First-principles data

At the DFT (r2SCAN) level, ZrCrP in I4/mmm shows a field gradient Vzz (Zr) of -4.89 ×10²¹ V/m², a field gradient's asymmetry (Zr) of 0.00, a quadrupole coupling size (Zr) of 20.8 MHz, a highest NQR line (Zr) of 6.25 MHz, a field gradient Vzz (Cr) of -5.96 ×10²¹ V/m² and a field gradient's asymmetry (Cr) of 0.51. According to DFT (r2SCAN), BaPdCu$_{2}$ in R3m has a field gradient Vzz (Ba) of -15.0 ×10²¹ V/m², a field gradient's asymmetry (Ba) of 0.00, a quadrupole coupling size (Ba) of 85.5 MHz, a highest NQR line (Ba) of 42.7 MHz, a field gradient Vzz (Pd) of 11.3 ×10²¹ V/m² and a field gradient's asymmetry (Pd) of 0.00. At the DFT (r2SCAN) level, K$_{2}$Ag$_{2}$TeO$_{6}$ in C2/m shows a field gradient Vzz (Te) of 8.08 ×10²¹ V/m² and a field gradient's asymmetry (Te) of 0.47. According to DFT (r2SCAN), BaInGa in P-6m2 has a field gradient Vzz (Ba) of -2.27 ×10²¹ V/m², a field gradient's asymmetry (Ba) of 0.00, a quadrupole coupling size (Ba) of 13.0 MHz, a highest NQR line (Ba) of 6.48 MHz, a field gradient Vzz (In) of 4.62 ×10²¹ V/m² and a field gradient's asymmetry (In) of 0.00.